First-principles data

Task: estimate the r2SCAN result for La3Pd4Ge4 (Immm).
Answer: ρλ along the worst axis 32.2 ×10⁻¹⁶ Ω m²

Task: estimate the r2SCAN result for the Mo-Ni-In compound MoNi9In2 (P4/mmm, #123).
Answer: ρλ along the worst axis 63.6 ×10⁻¹⁶ Ω m²

Q: What does r2SCAN give for copper tin sulfide (Cu8SnS8) (P-4m2, #115)?
A: The ρλ along the worst axis is 23.5 ×10⁻¹⁶ Ω m².

Q: What does r2SCAN give for Cu2AgGa8 (C2/m)?
A: The ρλ along the worst axis is 13.3 ×10⁻¹⁶ Ω m².

Task: estimate the r2SCAN result for titanium gallium tin carbide (Ti4GaSnC2) (P-6m2, #187).
Answer: ρλ along the worst axis 33.7 ×10⁻¹⁶ Ω m²

Q: What does r2SCAN give for Ta2VMn (P4/mmm)?
A: The ρλ along the worst axis is 8.17 ×10⁻¹⁶ Ω m².

Q: What does r2SCAN give for the Hf-Ti-Rh-Zn compound HfTiRh4Zn2 (P4/mmm, #123)?
A: The ρλ along the worst axis is 46.5 ×10⁻¹⁶ Ω m².

Q: What does r2SCAN give for yttrium platinum gallium germanide (Y3PtGa3Ge2) (P-62m, #189)?
A: The ρλ along the worst axis is 23.2 ×10⁻¹⁶ Ω m².

Q: What does r2SCAN give for the V-Rh-Pt compound V4Rh2Pt3 (C2/m, #12)?
A: The ρλ along the worst axis is 31.3 ×10⁻¹⁶ Ω m².

Task: estimate the r2SCAN result for copper gold silicide (CuAuSi) (Fmmm, #69).
Answer: ρλ along the worst axis 32.7 ×10⁻¹⁶ Ω m²

Q: What does r2SCAN give for the Ag-Zn-Ga compound Ag3Zn3Ga (P-1, #2)?
A: The ρλ along the worst axis is 20.1 ×10⁻¹⁶ Ω m².

Q: What does r2SCAN give for hafnium titanium niobium oxide (Hf2TiNbO) (P4/mmm, #123)?
A: The ρλ along the worst axis is 12.2 ×10⁻¹⁶ Ω m² and the current spin polarization is 3 %.